r²SCAN gives TiNbCAs (space group P-6m2, hexagonal) a heat of formation of -0.95 eV per atom.